Calculated properties

BaAu4Cd2 (I4/mmm) | r2SCAN, quasi-harmonic to first order, at constant pressure, with the electrons' part, if any | C$_{P}$ (r²SCAN, T = 300 K) 186.2 J/(mol K)
Au$_{2}$K$_{4}$O (I4/mmm) | r2SCAN, quasi-harmonic to first order, at constant pressure, with the electrons' part, if any | C$_{P}$ (r²SCAN, T = 300 K) 174.3 J/(mol K)
δ′-NbN (P6$_{3}$/mmc) | r2SCAN, quasi-harmonic to first order, at constant pressure, with the electrons' part, if any | C$_{P}$ (r²SCAN, T = 300 K) 37.6 J/(mol K) [experimental value: NbN (cubic, Fm-3m): heat capacity = 45 J/(mol K)]
Ta4Ni4GeSi3 (Pm) | r2SCAN, quasi-harmonic to first order, at constant pressure, with the electrons' part, if any | C$_{P}$ (r²SCAN, T = 300 K) 276 J/(mol K)